[r²SCAN] Ni2TiScH6 (Amm2): plasma frequency = 3.81 eV, rms Fermi velocity = 3.64 ×10⁵ m/s, resistivity times mean free path = 13.5 ×10⁻¹⁶ Ω m², lowest plasma frequency = 2.67 eV, highest plasma frequency = 4.95 eV, resistivity times mean free path along best axis = 9.18 ×10⁻¹⁶ Ω m²
[r2SCAN with HSE06 band edges] KZn2BO3Cl2 (R32), F_O defect, in the growth that favours it most: formation energy with Fermi level at valence band top (charge +1) = -2.07 eV, formation energy with Fermi level at valence band top (charge 0) = 2.27 eV, formation energy with Fermi level at valence band top (charge -1) = 5.84 eV
[PBEsol] AlFeOsTi (F-43m), +1.2% biaxial strain in the (001) plane: orbital moment of the most magnetic element = 0.078 μB, energy relative to the unstrained cell = 3.734 meV/atom, mean in-plane stress, positive in tension = 4.077 GPa
[r2SCAN+U+rVV10] MoRb2Cl6 (R-3m): Curie Weiss temperature = -1.2 K [observed: MoRb2Cl6 (Fm-3m): Curie-Weiss temperature = -176 K]
[r²SCAN] ZnGeTeO6 (P321): electronic permittivity by r2SCAN = 4.02
[r2SCAN+rVV10] Sr3P (R-3m): mean interband ε2 from 800 to 2500 nm = 11
[r²SCAN] ZnPtMgSc (F-43m): permittivity at 633 nm (ε1) = -6.2, permittivity at 633 nm (ε2) = 5.6
[HSE06] SnMnCs2Te4 (Fddd), (011) slab, Cs-terminated, with Te beneath, from the bulk band edges: surface electron affinity = 2.7 eV